First-principles data

* monoclinic neptunium(IV) bromide (NpBr4) (space group P2/c, No. 13): r2SCAN+rVV10 unit cell volume 350.7 Å³, number of formula units Z 2, volume per atom 35.07 Å³
* UCuSb2 (space group P21/m): r2SCAN unit-cell volume 187.0 Å³, number of atoms in the cell 8